DFT results

hybrid DFT (HSE06) predicts that a W_Si center in HfSiO₄ in #141 has a (2+/+) thermodynamic transition level above the valence band edge of 3.25 eV, a (2+/+) thermodynamic transition level below the conduction band edge of 3.99 eV, a (+/0) thermodynamic transition level above the valence band edge of 4.69 eV, a (+/0) thermodynamic transition level below the conduction band edge of 2.54 eV, a (0/-) thermodynamic transition level above the valence band edge of 5.28 eV and a (0/-) thermodynamic transition level below the conduction band edge of 1.95 eV.